Simulation summary

We ran r2SCAN meta-GGA on SrCaNb2O6 (Pmc21) and found that its total magnetic moment is 0.00 μB/formula unit.

We ran DFT (PBE) on Ti₂MnCo₃ (Pmma) (remark: another spin order may be lower) and found that its total magnetic moment per formula unit is 5.9 μB.

We ran r2SCAN+rVV10 on Ni₂SeBr₂ (P6₃/mmc) and found that its total magnetic moment per formula unit is 0.00 μB.

When Mn₂Fe₅Pd (P4mm) is calculated with HSE06 hybrid DFT (remark: another spin order may be lower), the total spin moment per formula unit is 21.67 μB.

When Sr₂SnGe (Amm2) is calculated with r2SCAN+rVV10, the magnetic moment is 0.00 μB/formula unit.

We ran r2SCAN+rVV10 on CaPbSnTe₃ (I4mm) and found that its total spin moment is 0.00 μB/formula unit.

We ran r2SCAN+U on LiCoSbO4 (P4122) and found that its total magnetic moment is 0.00 μB per formula unit.

We ran DFT (PBE) on Nb2FePdSn2 (I-42d) and found that its magnetic moment is 0.00 μB per formula unit.

When CaRu2O6 (P-31m) is calculated with r2SCAN meta-GGA, the magnetic moment is 0.00 μB/formula unit.

When Fe2Co3Pt4 (C2/m) is calculated with r2SCAN meta-GGA, the magnetic moment is 13.8 μB/formula unit.

When KFeSe₂ (C2/c) is calculated with DFT-LDA, the magnetic moment is 0.00 μB per formula unit.

When K₂FeMo₂O₈·2H₂O (P1̄) is calculated with r2SCAN+U, the net moment per formula unit is 4.00 μB.